First-principles data

Crystal  Symmetry  System  Theory  Remark  Result
LaAuIn  P-62m, #189  -  PBEsol + spin-orbit coupling  -  ρ(300 K) 49.0 μΩ-cm
PbSnTe2  R-3m, #166  temperature: 600, bands: hse06, doping: 19  Boltzmann transport in two models of scattering (r2SCAN's bands fitted to HSE06's, with spin-orbit coupling)  -  two-signed thermopower at 600 K 0.0 μV/K
AcRuO3  Pnma, #62  -  r²SCAN  -  volume per atom 13.1 Å^3/atom
Nb2O2IBr3  P1, #1  +1% strain applied along the [010] axis  optB88-vdW  -  strain energy 0.700 meV atom⁻¹; longitudinal stress in uniaxial tension (+) or compression (−) 0.928 GPa
HoAgPb  P63mc, #186  -  r2SCAN + spin-orbit coupling  The undoped crystal's own electrons and holes change the coefficient by 10 μV/K or more up to 10²⁰ per cm³ at 300 K, up to 10²¹ at 600 K and up to 10²¹ at 900 K, and the second set's often at heavier doping and lower temperature too. Those values, of which some even have their sign reversed, hang on the overlap, and on giving electrons and holes the same relaxation time. r2SCAN can close a real gap  ratio of a-axis electrical conductivity to relaxation time at 300 K without doping 84 ×10¹⁸ per Ω m s; ratio of a-axis electrical conductivity to relaxation time at 600 K without doping 83 ×10¹⁸ per Ω m s; ratio of a-axis electrical conductivity to relaxation time at 900 K without doping 84 ×10¹⁸ per Ω m s; σcc/τ at zero doping and T = 300 K 32 ×10¹⁸ per Ω m s; σcc/τ at zero doping and T = 600 K 33 ×10¹⁸ per Ω m s; σcc/τ at zero doping and T = 900 K 36 ×10¹⁸ per Ω m s
GaAl5P5As  Cm, #8  at p = 2 GPa  GGA-PBEsol  -  εs 10.9
SrNi2Al  P63/mmc  -  r²SCAN  -  real part of the dielectric function at 633 nm -2.3; imaginary permittivity ε″ at 633 nm 10
monoclinic Na3YCl6  P21/c, #14  -  r2SCAN+rVV10  -  Cl rms displacement from equilibrium along a, ⟨u_a²⟩^(1/2), at 298 K 0.168 Å; rms displacement u_rms of Cl along [010] at T = 298 K 0.160 Å; √⟨u_c²⟩ of Cl at 298 K 0.179 Å
hexagonal BN  -  V_{B} defect  PBE0  v_B can rearrange into a lower defect  (0/1-) level relative to the valence band maximum 1.99 eV; (1-/2-) level relative to the valence band maximum 4.26 eV
FeCoB2  Amm2, #38  Cr_{Fe} defect, 1 out of 6  GGA-PBEsol  -  unit cell dimension a 2.987 Å; b lattice parameter 2.827 Å; unit-cell parameter c 7.290 Å; average distance from the dopant site to its 7 nearest neighbors 2.140 Å; atomic volume change ΔΩ/Ω0 0.713 %
Ir3Co4Pt  P4mm, #99  -  GGA-PBEsol  doubtful: the k-mesh, or the interpolation on it, may be too coarse  MCA energy (positive for easy-axis anisotropy) -0.260 meV atom⁻¹; magnetocrystalline anisotropy energy per unit volume (positive values favor an easy axis) -3.364 MJ/m³
Cs2Ga2SeTe3  C2, #5  -  r²SCAN  -  εs 10.3
Bi12GeO20  I23, #197  H_{i} defect  HSE  -  (1+/1-) level relative to the valence band maximum 3.00 eV; (1+/1-) level's depth below the conduction band minimum 0.62 eV
Ca2In (100)  Pnma, #62  -  r²SCAN  -  E_surf 0.63 J m-2
ordered Mg0.5Zn0.5Se  R3m, #160  (10-10) in-plane biaxial strain of +0.8%  LDA  -  hole effective mass mh* harmonically averaged over directions 0.336 m_0
PbFCl-type NdSF  -  -  GGA-PBEsol  -  largest atomic spin magnetic moment 2.872 μ_B